Computed values

Ga2InZn3Rh8Ti2 (space group I4/mmm) was studied in r2SCAN meta-GGA, where its volume of the unit cell (Z = 2) equals 449.5 Å³ and its volume per atom equals 14.05 Å³. intermetallic Ni4Zn8In (space group I4/mmm) was studied in r2SCAN meta-GGA, where its volume of the unit cell (Z = 2) equals 352.3 Å³. AgSiF6 (space group P-1) was studied in r2SCAN meta-GGA, where its conventional cell volume (8 atoms) equals 96.88 Å³. Within r2SCAN meta-GGA, Ba2Mn3CoAs4 (barium manganese cobalt arsenide) (space group C2/c) is found to have a unit-cell volume of 911.2 Å³ and a number of formula units Z of 4. rutile GeO2 was studied in HSE06 hybrid DFT, where its unit-cell volume (6 atoms) equals 55.62 Å³. MgSiO3 (space group P21/m) was studied in rVV10, where its conventional cell volume (10 atoms) equals 113.7 Å³. Within r2SCAN+rVV10, TmTaO4 (thulium tantalum oxide) (space group P2/c) is found to have a unit-cell volume of 140.4 Å³ and a number of atoms in the cell of 12. Within r2SCAN meta-GGA, intermetallic Ba5CaMg6 (space group Immm) is found to have a volume of the conventional unit cell (Z = 2) of 959.0 Å³. Within GGA-PBEsol, Li4RaSb2 (space group R-3m) is found to have a conventional cell volume (hexagonal axes) of 521.5 Å³ and a number of atoms in the cell of 21. BaPd2Si (space group Cmcm) was studied in r2SCAN meta-GGA, where its cell volume V (16 atoms) equals 361.4 Å³. Within PET-MAD-S 1.6 (machine-learned potential), Al2InAsP2 (space group P3m1) is found to have a volume of the conventional unit cell (6 atoms) of 138.0 Å³. SrPbSn2O6 (strontium lead tin oxide) (space group Amm2) was studied in MACE-MPA-0 (machine-learned potential), where its unit cell volume (20 atoms) equals 281.6 Å³.